{"compound": "Ba3WC3", "space_group": "P63", "method": "HSE06", "calculated band gap E_g [eV]": 0.55}
{"compound": "monoclinic Y6Sb3PSe2", "space_group": "C2/m, no. 12", "method": "r2SCAN+rVV10", "calculated band gap E_g [eV]": 0.00}
{"compound": "tetragonal LaYIn2Sc4Te4", "space_group": "I4mm, no. 107", "method": "r2SCAN", "calculated band gap E_g [eV]": 0.00}
{"compound": "rhombohedral GdScO3", "space_group": "R-3c, no. 167", "method": "HSE06", "calculated band gap E_g [eV]": 5.47}
{"compound": "monoclinic Pt2Ni2Cu5Al", "space_group": "C2, no. 5", "method": "HSE06", "calculated band gap E_g [eV]": 0.00}
{"compound": "rhombohedral RbInBiH", "space_group": "R3m, no. 160", "method": "HSE06", "calculated band gap E_g [eV]": 0.47}
{"compound": "monoclinic BaYAlSe4", "space_group": "P21/m, no. 11", "method": "HSE06", "calculated band gap E_g [eV]": 2.17}
{"compound": "trigonal CaGe4O9", "space_group": "P321, no. 150", "method": "HSE06", "calculated band gap E_g [eV]": 5.13}
{"compound": "CaPbTi2O6", "space_group": "Pmn21", "method": "HSE06", "calculated band gap E_g [eV]": 2.97}
{"compound": "hexagonal Dy3Zn3Si2Ge", "space_group": "P-62m, no. 189", "method": "r2SCAN", "calculated band gap E_g [eV]": 0.00}
{"compound": "monoclinic RbAgBeBr4", "space_group": "P21/m, no. 11", "method": "HSE06", "calculated band gap E_g [eV]": 4.36}
{"compound": "MgO", "space_group": "Ibam", "method": "HSE06", "calculated band gap E_g [eV]": 4.75, "lab value": "MgO (Fm-3m): band gap 7.6 eV"}
{"compound": "monoclinic Al2S3", "space_group": "Cc, no. 9", "method": "HSE06", "calculated band gap E_g [eV]": 3.62, "lab value": "Al2S3 (P61): band gap 4.1 eV"}
{"compound": "trigonal CsBiO", "space_group": "P-3m1, no. 164", "method": "HSE06 with spin-orbit coupling", "calculated band gap E_g [eV]": 0.43}
{"compound": "orthorhombic CoNiCuIn", "space_group": "Pmmm, no. 47", "method": "vdW-DF2", "calculated band gap E_g [eV]": 0.00}
{"compound": "orthorhombic MgTcB4", "space_group": "Cmmm, no. 65", "method": "HSE06", "calculated band gap E_g [eV]": 0.00}